Computed values

zinc blende SiGe, arsenic substitutional on silicon neighboring a carbon substitutional on silicon, atomically ordered alloy / DFT-HSE06 (remark: As_Si–C_Si(+1) can rearrange into a lower defect; C_Si(0) can rearrange into a lower defect) / binding energy (positive if they attract) (Fermi level at the valence band's top) 0.04 eV / binding energy (positive if they attract) (Fermi level at mid-gap) 0.04 eV / binding energy (positive if they attract) (Fermi level at the conduction band's bottom) 0.04 eV
m-HfO2, barium substitutional on hafnium neighboring a niobium substitutional on hafnium / DFT-HSE06 (remark: the host may rearrange around Ba_Hf–Nb_Hf(+2); a lower state of Ba_Hf–Nb_Hf(+2) may be missing; the host may rearrange around Ba_Hf(+1); a lower state of Ba_Hf(+1) may be missing) / binding energy (positive if they attract) (Fermi level at the host's own trapped hole's level) 0.19 eV
2H-WS2, nitrogen substitutional on sulfur neighboring an oxygen substitutional on sulfur / DFT-HSE06 (remark: N_S–O_S(0) has its parts in two layers) / binding energy (positive if they attract) (N_S(0) + O_S(0) → N_S–O_S(0)) 0.00 eV
monoclinic ZrO2 in #14, gallium substitutional on zirconium neighboring a gallium substitutional on zirconium / DFT-r2SCAN / binding energy (positive if they attract) (Ga_Zr(0) + Ga_Zr(0) → Ga_Zr–Ga_Zr(0)) 1.26 eV
rutile SnO2 in P42/mnm, Sb on Sn's site next to a vacancy of Sn / DFT-r2SCAN (remark: the host may rearrange around Sb_Sn–v_Sn(0); Sb_Sn–v_Sn can rearrange into a lower defect; the host may rearrange around v_Sn(-1); v_Sn can rearrange into a lower defect) / binding energy (positive if they attract) (Sb_Sn(+1) + v_Sn(-1) → Sb_Sn–v_Sn(0)) 1.10 eV
sinoite (Si2N2O), boron substitutional on silicon neighboring an oxygen-site vacancy / DFT-HSE06 / binding energy (positive if they attract) (Fermi level at the valence band's top) 2.85 eV / binding energy (positive if they attract) (Fermi level at mid-gap) 0.75 eV / binding energy (positive if they attract) (Fermi level at the conduction band's bottom) -1.06 eV / binding energy (positive if they attract) (between neutral defects) 2.96 eV
corundum (Al2O3), gallium substitutional on aluminum neighboring an oxygen self-interstitial / DFT-HSE06 (remark: some electrons of Ga_Al–O_i(-4) may be the host's own; Ga_Al–O_i(-4) may not be converged; some electrons of Ga_Al(-2) may be the host's own) / binding energy (positive if they attract) (Fermi level at the conduction band's bottom) 0.05 eV
h-BN in P63/mmc, B on N's site next to C on N's site / DFT-HSE06 (remark: B_N–C_N(-3) may not be converged) / binding energy (positive if they attract) (B_N(-2) + C_N(-1) → B_N–C_N(-3)) -1.83 eV
cubic Sc2O3 in Ia-3, Si on Sc's site next to a vacancy of Sc / PBE0 (remark: the host may rearrange around Si_Sc–v_Sc(+3); the host may rearrange around v_Sc(+2); a lower state of v_Sc(+2) may be missing) / binding energy (positive if they attract) (Si_Sc(+1) + v_Sc(+2) → Si_Sc–v_Sc(+3)) 0.87 eV
wurtzite GaN in P63mc, B on Ga's site next to interstitial Ga / DFT-r2SCAN / binding energy (positive if they attract) (B_Ga(0) + Ga_i(+1) → B_Ga–Ga_i(+1)) 3.51 eV
beta-Ga2O3 in C2/m, Ca on Ga's site next to a vacancy of Ga / DFT-HSE06 (remark: Ca_Ga–v_Ga(0) can rearrange into a lower defect; Ca_Ga–v_Ga can rearrange into a lower defect; v_Ga can rearrange into a lower defect) / binding energy (positive if they attract) (between neutral defects) 2.18 eV
α-quartz SiO2 in #154, carbon substitutional on oxygen neighboring a carbon substitutional on oxygen / DFT-HSE06 (remark: the host may rearrange around C_O–C_O(+2)) / binding energy (positive if they attract) (Fermi level at the valence band's top) 1.00 eV
zinc-blende GaAs in F-43m, Cu on Ga's site next to interstitial Li / DFT-HSE06 / binding energy (positive if they attract) (Cu_Ga(-1) + Li_i(+1) → Cu_Ga–Li_i(0)) 0.55 eV / binding energy (positive if they attract) (Cu_Ga(-2) + Li_i(+1) → Cu_Ga–Li_i(-1)) 0.89 eV
α-CaF2, fluorine-site vacancy neighboring interstitial hydrogen / PBE0 / binding energy (positive if they attract) (v_F(+1) + H_i(+1) → v_F–H_i(+2)) -0.24 eV
β-Si3N4, phosphorus substitutional on silicon neighboring antisite silicon on the nitrogen sublattice / PBE0 (remark: P_Si–Si_N(-2) can rearrange into a lower defect; P_Si–Si_N can rearrange into a lower defect) / binding energy (positive if they attract) (P_Si(-1) + Si_N(-1) → P_Si–Si_N(-2)) 3.41 eV
rhombohedral LaAlO3 in R-3c, Sr on La's site next to a vacancy of Al / PBE0 (remark: a level of Sr_La–v_Al may be missing) / binding energy (positive if they attract) (Sr_La(-1) + v_Al(-3) → Sr_La–v_Al(-4)) -0.40 eV
rutile TiO2, titanium-site vacancy neighboring interstitial hydrogen / DFT-HSE06 (remark: sensitive to the host's soft mode; the host may rearrange around v_Ti–H_i(0); the host may rearrange around v_Ti(0)) / binding energy (positive if they attract) (between neutral defects) 2.29 eV
2H-MoS2 in #194, carbon substitutional on sulfur neighboring a selenium substitutional on sulfur / DFT-HSE06 (remark: C_S–Se_S(-2) has its parts in two layers) / binding energy (positive if they attract) (C_S(-2) + Se_S(0) → C_S–Se_S(-2)) 0.02 eV
hexagonal La2O3 in P-3m1, Ge on La's site next to Si on La's site / PBE0 / binding energy (positive if they attract) (Ge_La(+1) + Si_La(+1) → Ge_La–Si_La(+2)) -0.12 eV / binding energy (positive if they attract) (Ge_La(-1) + Si_La(+1) → Ge_La–Si_La(0)) 0.66 eV / binding energy (positive if they attract) (Ge_La(-3) + Si_La(+1) → Ge_La–Si_La(-2)) 0.67 eV
MgO in Fm-3m, B on Mg's site next to Na on Mg's site / DFT-HSE06 / binding energy (positive if they attract) (Fermi level at the valence band's top) 0.87 eV / binding energy (positive if they attract) (Fermi level at mid-gap) 0.83 eV / binding energy (positive if they attract) (between neutral defects) 6.24 eV
cubic diamond (C), substitutional magnesium neighboring substitutional sulfur / DFT-r2SCAN / binding energy (positive if they attract) (Mg_C(0) + S_C(+2) → Mg_C–S_C(+2)) 2.45 eV / binding energy (positive if they attract) (Mg_C(-1) + S_C(+2) → Mg_C–S_C(+1)) 4.36 eV / binding energy (positive if they attract) (Mg_C(-1) + S_C(+1) → Mg_C–S_C(0)) 5.50 eV / binding energy (positive if they attract) (Mg_C(-2) + S_C(0) → Mg_C–S_C(-2)) 2.02 eV
InGaZnO4 in #10, tin substitutional on indium neighboring interstitial hydrogen, atomically ordered alloy / DFT-HSE06 / binding energy (positive if they attract) (Fermi level at the valence band's top) -0.41 eV / binding energy (positive if they attract) (Fermi level at mid-gap) -0.41 eV / binding energy (positive if they attract) (Fermi level at the conduction band's bottom) -0.41 eV / binding energy (positive if they attract) (between neutral defects) -0.41 eV
zircon-type HfSiO4, fluorine substitutional on oxygen neighboring a hafnium-site vacancy / DFT-r2SCAN (remark: the host may rearrange around F_O–v_Hf(+1)) / binding energy (positive if they attract) (F_O(+1) + v_Hf(0) → F_O–v_Hf(+1)) 1.41 eV
zincite (ZnO), silicon substitutional on zinc neighboring a tin substitutional on zinc / DFT-HSE06 (remark: Si_Zn–Sn_Zn(+4) may not be converged) / binding energy (positive if they attract) (Fermi level at the valence band's top) -1.57 eV / binding energy (positive if they attract) (Fermi level at mid-gap) -1.57 eV